DFT results

- V2AlC MAX phase: r2SCAN small-sphere absorption in water over the 400–700 nm range 11 μm²/μm³, small-sphere absorption in water over the 700–1350 nm range 6.5 μm²/μm³
- AuSb (#225): r2SCAN small-sphere absorption in water over the 400–700 nm range 7.8 μm²/μm³, small-sphere absorption in water over the 700–1350 nm range 1.6 μm²/μm³
- UOs2Si2 (#139): r2SCAN small-sphere absorption in water over the 400–700 nm range 13 μm²/μm³, small-sphere absorption in water over the 700–1350 nm range 5.9 μm²/μm³
- Ba4N12Te (#148): r2SCAN small-sphere absorption in water over the 400–700 nm range 24 μm²/μm³, small-sphere absorption in water over the 700–1350 nm range 18 μm²/μm³
- Sc2MoC3 (Pbam): r2SCAN small-sphere absorption in water over the 400–700 nm range 16 μm²/μm³, small-sphere absorption in water over the 700–1350 nm range 6.4 μm²/μm³
- L12 HoAl3: r2SCAN small-sphere absorption in water over the 400–700 nm range 8.8 μm²/μm³, small-sphere absorption in water over the 700–1350 nm range 5.5 μm²/μm³
- NiPt3Si4 (#11): r2SCAN small-sphere absorption in water over the 400–700 nm range 11 μm²/μm³, small-sphere absorption in water over the 700–1350 nm range 8.1 μm²/μm³
- La2YTe4 (#122): r2SCAN+rVV10 small-sphere absorption in water over the 400–700 nm range 5.8 μm²/μm³, small-sphere absorption in water over the 700–1350 nm range 5.7 μm²/μm³
- NiRh4Cu (#123): r2SCAN small-sphere absorption in water over the 400–700 nm range 8.8 μm²/μm³, small-sphere absorption in water over the 700–1350 nm range 2.1 μm²/μm³
- Sc2GeSb (#63): r2SCAN small-sphere absorption in water over the 400–700 nm range 13 μm²/μm³, small-sphere absorption in water over the 700–1350 nm range 6.0 μm²/μm³
- YbRu3B2 (#191): r2SCAN small-sphere absorption in water over the 400–700 nm range 19 μm²/μm³, small-sphere absorption in water over the 700–1350 nm range 4.8 μm²/μm³
- Zr3RhPtAuZn3 (#174): r2SCAN small-sphere absorption in water over the 400–700 nm range 14 μm²/μm³, small-sphere absorption in water over the 700–1350 nm range 5.4 μm²/μm³
- Mg2Ni3Ge2 (#51): r2SCAN small-sphere absorption in water over the 400–700 nm range 20 μm²/μm³, small-sphere absorption in water over the 700–1350 nm range 4.8 μm²/μm³
- PtRh3Te8 (C2/m): r2SCAN+rVV10 small-sphere absorption in water over the 400–700 nm range 15 μm²/μm³, small-sphere absorption in water over the 700–1350 nm range 5.3 μm²/μm³
- CaPd2SbH (Cmcm): r2SCAN small-sphere absorption in water over the 400–700 nm range 17 μm²/μm³, small-sphere absorption in water over the 700–1350 nm range 12 μm²/μm³
- BaPt2InGa (#129): r2SCAN small-sphere absorption in water over the 400–700 nm range 26 μm²/μm³, small-sphere absorption in water over the 700–1350 nm range 5.7 μm²/μm³